r²SCAN predicts that the (0 0 1) Mg9Co3Ga4O9 surface [P4/mmm, tetragonal] (remark: on the Ga side of (001), nearest to Ga) has a DFT-r2SCAN reaction barrier for H2 dissociation starting from the free molecule and clean surface of 0.28 eV and a r2SCAN transition-state energy for H2 dissociation of 0.28 eV.